DFT results

When Mn2SnBr6 [#12] is calculated with r²SCAN+U+rVV10, the energy above hull is 30 meV/atom, the density is 4.44 g/cm³ and the formation energy with spin-orbit coupling is -1.080 eV/atom.
When Cs2NiIClBr2 [#6] (on the lattice of Cs2PtIClBr2) is calculated with PBEsol+DMFT, the largest lasting moment of a d shell in the paramagnet is 1.842 μB and the largest instantaneous moment of a d shell is 1.884 μB.
When TaW2B6 [R-3m] (-1.5% uniaxial strain along [11-20]) is calculated with HISS, the lowest optical phonon at the zone centre (negative if imaginary) is 102.2 cm⁻¹.
We ran DFT-r2SCAN on Ti2VB4 [#71] and found that its mean Bader charge (Ti) is 1.27 e, its mean Bader charge (V) is 1.31 e and its mean Bader charge (B) is -0.96 e.
We ran DFT-r2SCAN on a (10-1)-oriented surface of Sc6N5 [#12] (top layer Sc, then Sc4N5) and found that its outer atoms move out from slab middle (Sc) is -0.04 Å.
When a neutral vacancy on the Ge sublattice (VGe) in Rh2ZnGe [#225] (32-atom cell) is calculated with r²SCAN+SOC, the density of states within about 0.4 eV of the Fermi level is 0.238 states/eV per atom.
When the 2D heterostructure MoxW1−xS2 (x = 0.75)/HfSe2 is calculated with r²SCAN+rVV10 with HSE06 band edges (remark: this method failed a lab check: barrier for holes), the hole barrier from the lower sheet into the upper is 0.267 eV.
When SrYAgSeTe2 [#63] is calculated with DFT-PBEsol, the formation energy is -1.33 eV per atom.
When SrAgGa [Pnma] is calculated with DFT-r2SCAN, the permittivity at 633 nm (ε1) is -1.3 and the permittivity at 633 nm (ε2) is 18.
When Pr2Sc3S6 [#12] is calculated with DFT-r2SCAN, the least plasma energy over polarisations is 3.66 eV, the ratio of the second-greatest to the greatest of the three principal plasma energies is 0.84, the share of sunlight that a flat surface absorbs is 55 %, the transmittance of daylight through a film 200 nm thick is 11 %, the plasmonic quality −ε1/ε2 at 555 nm is 0.00 and the reflectance at 555 nm is 6 %.
We ran DFT-PBEsol on La2Rh [#166] (remark: doubtful: it relaxed to a cell whose proportions differ from the given one's by over 8%) and found that its lowest optical phonon at the zone centre (negative if imaginary) is 74.54 cm⁻¹.
We ran r²SCAN+rVV10 on RbTlBr2Cl [#140] and found that its formation energy is -1.31 eV per atom.
Experimentally, Al (Fm-3m) has a cohesive energy of 326.4 kJ/mol (atomisation enthalpy). Experimentally, Al (fcc, Fm-3m) has a density of 2.69 g/cm³. We ran DFT-r2SCAN on hcp Al and found that its density is 2.80 g/cm³, its energy above competing phases is 39 meV/atom, its cohesive energy is 3.55 eV/atom and its states at Fermi level is 0.39 per eV per atom.
When FePO4·2H2O [#14] is calculated with r²SCAN+U, the largest spin moment within a sphere is 4.06 μB, the mean spin splitting in the top 1 eV of filled states is 0.016 eV, the mean spin splitting in the bottom 1 eV of empty states is 0.002 eV and the best other order less best altermagnet is 0.2 meV per magnetic atom.
We ran SevenNet-l3i5 (machine-learned potential) on VMo3Ga2C2 [#156] and found that its lowest optical phonon at the zone centre (negative if imaginary) is 59.64 cm⁻¹.
When Ti2Zn3 [#139] is calculated with DFT-r2SCAN, the resistivity times mean free path along worst axis is 31.5 ×10⁻¹⁶ Ω m².
When TcNi [#123] (double counting: fixed, kelvin: 600) is calculated with r²SCAN+DMFT at 600 K with a fixed double counting, the magnetic ions' share of the states at the poorer edge of the gap by DMFT, taken as 0 if there is no gap or a wide band sets it is 0.00 %.
When YZrGa4 [#119] is calculated with DFT-r2SCAN, the colour CIELAB (L*) is 75, the colour CIELAB (a*) is 0.00, the colour CIELAB (b*) is 2 and the colour CIELAB (C*) is 2.
We ran DFT-r2SCAN on Ca2NiZn2P3 [P63/mmc] and found that its mean Bader charge (Ca) is 1.43 e, its mean Bader charge (Ni) is -0.22 e, its mean Bader charge (Zn) is 0.63 e and its mean Bader charge (P) is -1.30 e.
We ran DFT-HSE06 on a-Ge25Si6Se69 (remark: a learned potential made the glass) and found that its computed gap without tail states is 2.417 eV.
When NaLaSn2Se4 [#10] is calculated with r²SCAN+rVV10 shifted to the HSE06 gap, the refractive index at 589 nm (at 37° from a) is 3.63, the refractive index at 589 nm (at 19° from c) is 3.82 and the refractive index at 589 nm (along b) is 3.87.
We ran DFT-r2SCAN on ScNbAl4 [F-43m] and found that its field gradient Vzz (Sc) is 0.00 ×10²¹ V/m², its field gradient Vzz (Nb) is 0.00 ×10²¹ V/m², its field gradient Vzz (Al) is 0.38 ×10²¹ V/m², its field gradient's asymmetry (Al) is 0.00, its quadrupole coupling size (Al) is 1.35 MHz and its highest NQR line (Al) is 0.405 MHz.
We ran r²SCAN + spin-orbit coupling on S2Br2 [Aea2] and found that its valence spin splitting is 27 meV, its conduction spin splitting is 25 meV and its conduction spin splitting coefficient α is 0.20 eV Å.
We ran DD-RSH-CAM on an O antisite on the As site (OAs) in Ba3(BO3)As [#194] and found that its transition level above valence band (+1/0) is 1.62 eV, its transition level below conduction band (+1/0) is 1.25 eV, its transition level above valence band (0/-1) is 2.28 eV and its transition level below conduction band (0/-1) is 0.59 eV.
We ran DFT-r2SCAN on GdRu4Sn6 [I-42m] and found that its sizes of spin moments (with spin-orbit coupling, Gd) is 7.08 μB.
We ran DFT-r2SCAN on Cr2Rh5 [C2/c] and found that its formation energy is -0.11 eV per atom.
We ran HSE06 + spin-orbit coupling on n-type carriers in Sc3IrO6 [#148] and found that its highest power factor over relaxation time (300 K) is 16 ×10¹⁰ W/(m K² s), its highest power factor over relaxation time (600 K) is 18 ×10¹⁰ W/(m K² s) and its highest power factor over relaxation time (900 K) is 18 ×10¹⁰ W/(m K² s).
We ran r²SCAN+rVV10 on In2Te3 [Imm2] (at 300 K) and found that its median speed (heat carriers along the best direction) is 1.1 km/s and its median lifetime (heat carriers along the best direction) is 13 ps.
When pyrochlore Eu2Ru2O7 is calculated with DFT-r2SCAN, the unscreened plasma energy of free electrons is 0.96 eV, the sunlight absorbed by an opaque piece is 74 %, the daylight through a 10 nm film is 63 % and the mean interband ε2 from 800 to 2500 nm is 6.1.
When TlBiSTe [#160] is calculated with DFT-HSE06, the volume is 31.4 Å³ per atom.
We ran Meep, on r²SCAN with the gap of HSE06 on ZrTiNb2O6N2 [#2] and found that its efficiency of a flat lens's zone at 532 nm is 72 %.
We ran DFT-r2SCAN on W8MnAl [#65] and found that its density is 16.62 g/cm³, its energy above competing phases is 70 meV/atom, its cohesive energy is 7.05 eV/atom and its states at Fermi level is 0.34 per eV per atom.